orthorhombic Ce2PdS4 [No. 43] by DFT (r2SCAN) → K/G 1.99, longitudinal speed of sound 4.58 km s⁻¹, transverse sound velocity 2.51 km s⁻¹, average sound speed v_avg 2.80 km s⁻¹, T_Debye 298 K, κL,min 0.68 W m⁻¹ K⁻¹
orthorhombic CaCoTe2O8 [No. 65] by r²SCAN+U → K/G 2.24, longitudinal speed of sound 6.30 km s⁻¹, transverse sound velocity 3.34 km s⁻¹, average sound speed v_avg 3.73 km s⁻¹, T_Debye 481 K, κL,min 1.4 W m⁻¹ K⁻¹
orthorhombic Dy(SeO3)Cl [No. 62] by DFT (r2SCAN) → K/G 1.98, longitudinal speed of sound 3.90 km s⁻¹, transverse sound velocity 2.14 km s⁻¹, average sound speed v_avg 2.39 km s⁻¹, T_Debye 269 K, κL,min 0.65 W m⁻¹ K⁻¹
Ta6NbW2 [C2/m] by DFT (r2SCAN) (remark: metallic, and in good metals electrons carry most of the heat) → K/G 3.08, longitudinal speed of sound 4.38 km s⁻¹, transverse sound velocity 2.08 km s⁻¹, average sound speed v_avg 2.34 km s⁻¹, T_Debye 269 K, κL,min 0.70 W m⁻¹ K⁻¹
orthorhombic TiNbRu [No. 63] by DFT (r2SCAN) (remark: metallic, and in good metals electrons carry most of the heat) → K/G 2.03, longitudinal speed of sound 6.34 km s⁻¹, transverse sound velocity 3.46 km s⁻¹, average sound speed v_avg 3.86 km s⁻¹, T_Debye 458 K, κL,min 1.2 W m⁻¹ K⁻¹
AgZn7Ga4 [P-3m1] by DFT (r2SCAN) (remark: metallic, and in good metals electrons carry most of the heat) → K/G 3.90, longitudinal speed of sound 3.78 km s⁻¹, transverse sound velocity 1.65 km s⁻¹, average sound speed v_avg 1.87 km s⁻¹, T_Debye 222 K, κL,min 0.63 W m⁻¹ K⁻¹
fluorite thorium dioxide by DFT (r2SCAN) → K/G 2.13, longitudinal speed of sound 5.71 km s⁻¹, transverse sound velocity 3.07 km s⁻¹, average sound speed v_avg 3.43 km s⁻¹, T_Debye 417 K, κL,min 1.1 W m⁻¹ K⁻¹; vs measured: longitudinal speed of sound = 5.68 km/s (fluorite, polycrystal), transverse speed of sound = 3.12 km/s (fluorite, polycrystal), Debye temperature = 393 K (overall characteristic temperature, neutron diffraction)
MnAsTe4 [P2/m] by r²SCAN+rVV10 (remark: metallic, and in good metals electrons carry most of the heat) → K/G 2.95, longitudinal speed of sound 2.71 km s⁻¹, transverse sound velocity 1.31 km s⁻¹, average sound speed v_avg 1.47 km s⁻¹, T_Debye 145 K, κL,min 0.32 W m⁻¹ K⁻¹
tetragonal Sc5Ni4In [No. 123] by DFT (r2SCAN) (remark: metallic, and in good metals electrons carry most of the heat) → K/G 2.20, longitudinal speed of sound 5.41 km s⁻¹, transverse sound velocity 2.87 km s⁻¹, average sound speed v_avg 3.21 km s⁻¹, T_Debye 372 K, κL,min 0.94 W m⁻¹ K⁻¹
hexagonal Sc6MoSb2 [No. 189] by DFT (r2SCAN) (remark: metallic, and in good metals electrons carry most of the heat) → K/G 1.62, longitudinal speed of sound 5.32 km s⁻¹, transverse sound velocity 3.10 km s⁻¹, average sound speed v_avg 3.44 km s⁻¹, T_Debye 361 K, κL,min 0.80 W m⁻¹ K⁻¹
InCr2Se4 [Fd-3m] by DFT (r2SCAN) (remark: metallic, and in good metals electrons carry most of the heat) → K/G 3.35, longitudinal speed of sound 4.18 km s⁻¹, transverse sound velocity 1.93 km s⁻¹, average sound speed v_avg 2.18 km s⁻¹, T_Debye 227 K, κL,min 0.55 W m⁻¹ K⁻¹
orthorhombic Ba2SmInSe5 [No. 36] by r²SCAN+rVV10 → K/G 1.78, longitudinal speed of sound 3.50 km s⁻¹, transverse sound velocity 1.98 km s⁻¹, average sound speed v_avg 2.20 km s⁻¹, T_Debye 211 K, κL,min 0.43 W m⁻¹ K⁻¹